According to r²SCAN with spin–orbit coupling, hole transport in hexagonal ordered Sr$_{0.5}$Ca$_{0.5}$As [No. 189] (remark: The undoped crystal's own electrons and holes change the coefficient by 10 μV/K or more up to 10¹⁸ per cm³ at 300 K, up to 10¹⁹ at 600 K and up to 10²⁰ at 900 K, and the second set's often at heavier doping and lower temperature too. Those values, of which some even have their sign reversed, hang on the gap, and on giving electrons and holes the same relaxation time. r2SCAN usually makes a gap too narrow. HSE06 gives these bands a gap of 0.57 eV) has a S (900 K, doping 1e+18 cm⁻³) of -179 uV/K, a S (900 K, doping 1e+19 cm⁻³) of -136 uV/K, a S (900 K, doping 1e+20 cm⁻³) of 136 uV/K and a S (900 K, doping 1e+21 cm⁻³) of 80 uV/K. At the r2SCAN level, tetragonal intermetallic HfZrPt [No. 123] shows an interband ε$_{2}$ at 0.5 eV of 35, an interband ε$_{2}$ at 0.75 eV of 34, an interband ε$_{2}$ at 1 eV of 35, an interband ε$_{2}$ at 1.25 eV of 29, an interband ε$_{2}$ at 1.5 eV of 25 and an interband ε$_{2}$ at 2 eV of 31. At the r2SCAN level, hexagonal Y$_{3}$Ru$_{3}$Ge$_{2}$Si [No. 189] shows an absorption cross section per unit volume of a small sphere in water from 400 to 700 nm of 16 μm²/μm³ and an absorption cross section per unit volume of a small sphere in water from 700 to 1350 nm of 3.0 μm²/μm³. At the r2SCAN level, orthorhombic vanadium iron germanide (V$_{12}$FeGe$_{3}$) [No. 47] shows a modulus of rigidity (G) of 87 GPa. According to r²SCAN+rVV10 shifted to the HSE06 gap, RbSmSe2 [R-3m] (remark: 4f levels left out) has a direct absorption onset at α = 1 μm⁻¹ of 3.35 eV, a computed absorption edge offset above E$_{g}$ of 0.69 eV, a direct absorption onset at α = 10 μm⁻¹ of 3.44 eV, an optical absorption coefficient for vertical transitions at a wavelength of 589 nm of 0.00 per μm and an ideal solar cell efficiency η (thickness L = 0.5 μm, direct absorption) of 1.5 %. At the r2SCAN level, monoclinic rubidium copper thorium sulfide (Rb$_{2}$Cu$_{2}$ThS$_{4}$) [No. 12] shows a shortest Cu–S bond length of 2.35 angstrom, a shortest Th–S bond length of 2.78 angstrom and a shortest Rb–S bond length of 3.31 angstrom. According to PBEsol, cubic intermetallic Co$_{3}$Ni [No. 221] has a current-weighted MFP at 300 K of 67 nm and a current polarization (j$_{maj}$ − j$_{min}$)/(j$_{maj}$ + j$_{min}$) of 92 %. According to r2SCAN, NbMoSn2 [P-1] has a ΔH$_{f}$ of -0.03 eV/atom. According to r²SCAN+rVV10, hexagonal potassium cobalt selenide (K$_{6}$CoSe$_{4}$) [No. 186] has an E above hull of 0.0 meV atom⁻¹, a cohesive energy per atom of 3.10 eV/atom and a theoretical density of 2.93 g cm⁻³. At the r2SCAN level, tetragonal manganese iron platinum nitride (MnFe$_{2}$PtN) [No. 123] shows a ⟨q$_{Bader}$⟩(Mn) of 1.07 e, a ⟨q$_{Bader}$⟩(Fe) of 0.89 e, a ⟨q$_{Bader}$⟩(Pt) of -1.28 e and a ⟨q$_{Bader}$⟩(N) of -1.56 e. According to r2SCAN, ZrTiCoPd [P4mm] has a magnitude of the Ti quadrupole coupling constant of 9.91 MHz, a highest nuclear quadrupole resonance frequency of titanium of 2.12 MHz, a V$_{zz}$ at the Co nucleus of -2.85 ×10²¹ V/m², a Co quadrupolar asymmetry parameter η$_{Q}$ of 0.00, a magnitude of the Co quadrupole coupling constant of 28.9 MHz and a highest nuclear quadrupole resonance frequency of cobalt of 6.20 MHz. According to r²SCAN+rVV10 with HSE06 band edges, O on As's site in AgGa2AsSe2 [I-4m2] has a (+1/−1) charge transition level above the VBM of 0.59 eV and a (+1/−1) charge transition level below the CBM of 0.33 eV. At the r2SCAN level, hexagonal intermetallic CrRu$_{3}$ [No. 194] shows a ⟨q$_{Bader}$⟩(Cr) of 0.87 e and a ⟨q$_{Bader}$⟩(Ru) of -0.29 e. At the LDA level, V2Ta4C3N3 [P3m1] shows a DOS near E$_{F}$ (about ±0.4 eV) of 0.564 states/eV per atom. According to r²SCAN+U, tetragonal Ba$_{2}$YCu$_{2}$InO$_{7}$ [No. 123] has a magnetic moment of 0.00 μ_B/atom. At the r²SCAN+rVV10 level, rhombohedral intermetallic CaY$_{3}$Al$_{8}$ [No. 160] (biaxially strained by -3% in the (0001) plane) shows a DOS near E$_{F}$ (about ±0.4 eV) of 0.492 states/eV per atom. According to r²SCAN with spin–orbit coupling, trigonal TlGeVI$_{6}$ [No. 149] has a magnetocrystalline anisotropy energy per unit volume of 1.22 MJ/m³ and a magnetic anisotropy energy (MAE) of 2.6 meV per magnetic atom. According to r²SCAN+rVV10, Cs2RbInCl6 [Pmmn] has an E above hull of 28 meV atom⁻¹, a cohesive energy per atom of 3.32 eV/atom and a theoretical density of 3.27 g cm⁻³. According to r2SCAN, MoZn6 [Fm-3m] has a theoretical density of 7.33 g cm⁻³, an energy above the lowest-energy combination of other phases of 4 meV atom⁻¹, a cohesive energy per atom of 2.11 eV/atom and a total density of states (TDOS) at E$_{F}$ of 0.40 per eV per atom. According to r2SCAN, orthorhombic ordered K$_{2}$ZnSn$_{0.5}$Si$_{0.5}$ [No. 38] has a V$_{zz}$ at the Si nucleus of -0.75 ×10²¹ V/m² and a Si quadrupolar asymmetry parameter η$_{Q}$ of 0.74. At the r²SCAN+U+rVV10 level, rhombohedral thallium molybdenum iodide (Tl$_{2}$MoI$_{6}$) [No. 148] shows a V/N of 38.0 A^3/atom. According to r²SCAN+U, orthorhombic manganese tin oxide (Mn$_{2}$SnO$_{4}$) [No. 74] has a Mn-projected ⟨ω$_{ph}$⟩ of 196 cm-1, a Sn-projected ⟨ω$_{ph}$⟩ of 206 cm-1 and an O-projected ⟨ω$_{ph}$⟩ of 424 cm-1. At the r²SCAN+U level, Tb2NiMnO6 [P21/c] (remark: 4f levels left out) shows an E above hull of 0.0 meV atom⁻¹, a theoretical density of 8.03 g cm⁻³ and a total magnetic moment μ$_{tot}$ excluding 4f electrons of 5 μB per formula unit. According to r²SCAN+rVV10 with HSE06 band edges, the β-Mo$_{2}$N (001)/triclinic Nb$_{2}$Se$_{9}$ (001) interface (remark: this method failed a lab check: a barrier's change between two metals on one substrate) has an electron injection barrier of 0.521 eV and a hole injection barrier of 0.967 eV. At the HSE06 level, orthorhombic ordered Cs$_{0.5}$Rb$_{1.5}$PBr$_{5}$ [No. 25] (remark: doubtful) shows an electron band mass of 0.64 m_0. At the r²SCAN+rVV10 level, orthorhombic SbTe$_{3}$ [No. 47] shows a V$_{zz}$ at the Sb nucleus of -11.8 ×10²¹ V/m², a Sb quadrupolar asymmetry parameter η$_{Q}$ of 0.23, a magnitude of the Sb quadrupole coupling constant of 155 MHz and a highest nuclear quadrupole resonance frequency of antimony of 46.1 MHz. According to HSE06, trigonal CdGeIn$_{2}$O$_{5}$ [No. 156] has a computed E$_{g}$ (direct) of 1.969 eV. At the r2SCAN level, Ba(SCN)2 [C2/c] shows a frequency of the highest polar LO mode of 2130 cm-1. At the r²SCAN+rVV10 level, rhombohedral chromium zirconium telluride (CrZr$_{3}$Te$_{8}$) [No. 166] shows a shortest Cr–Te bond length of 2.78 angstrom and a shortest Zr–Te bond length of 2.89 angstrom. According to r2SCAN, tetragonal scandium palladium telluride (Sc$_{2}$Pd$_{8}$Te) [No. 123] has a compression modulus of 147 GPa. At the r2SCAN level, Ga-site Cd paired with a vacant Ga site in wurtzite GaN (remark: Cd_Ga–v_Ga(-4) may not be converged; Cd_Ga–v_Ga can rearrange into a lower defect) shows an E$_{bind}$ (Cd$_\text{Ga}^{-1}$ + Va$_\text{Ga}^{-3}$ -> (Cd$_\text{Ga}$-Va$_\text{Ga}$)$^{-4}$, positive if bound) of -1.34 eV. At the PBEsol level, Ta6AlSi [Pm-3] (remark: without LO-TO splitting) shows a highest optical phonon frequency at Γ of 307 cm-1.